When Sr3B2N4 (Pm-3m, no. 221) is calculated with AMSET without the carriers' screening of phonons (r2SCAN's bands fitted to HSE06's, with spin-orbit coupling), the hole mobility at 600 K (AMSET) is 3 cm²/Vs, the maximum p-type power factor at 600 K from AMSET is 3.1 μW/(cm K²), the AMSET-predicted Seebeck coefficient α at nh = 10¹⁹ cm⁻³ and T = 600 K is 442 uV/K, the p-type zT_max at 600 K for an assumed κ_lat is 0.17, the AMSET-calculated p-type mobility at 600 K along the axis with the second-highest mobility is 3 cm²/Vs and the inverse hole lifetime due to polar phonons in the impurity-free crystal at 600 K is 644.2 per ps.

When chalcopyrite copper aluminum ditelluride is calculated with AMSET without the carriers' screening of phonons (r2SCAN's bands fitted to HSE06's, with spin-orbit coupling), the hole mobility at 600 K (AMSET) is 63 cm²/Vs, the maximum p-type power factor at 600 K from AMSET is 23.7 μW/(cm K²), the AMSET-predicted Seebeck coefficient α at nh = 10¹⁹ cm⁻³ and T = 600 K is 378 uV/K, the p-type zT_max at 600 K for an assumed κ_lat is 0.80, the AMSET-calculated p-type mobility at 600 K along the axis with the second-highest mobility is 61 cm²/Vs and the inverse hole lifetime due to polar phonons in the impurity-free crystal at 600 K is 45.6 per ps.